crystal, symmetry, functional, result
orthorhombic CoIrMn6, Amm2, DFT-r2SCAN, mean Bader atomic volume of manganese 12.3 Å^3; mean Bader atomic volume of cobalt 14.2 Å^3; mean Bader atomic volume of iridium 21.0 Å^3
tetragonal CuLaRhSn2, P4/nmm, DFT-r2SCAN, mean Bader atomic volume of lanthanum 23.1 Å^3; mean Bader atomic volume of rhodium 23.0 Å^3; mean Bader atomic volume of copper 17.2 Å^3; mean Bader atomic volume of tin 22.8 Å^3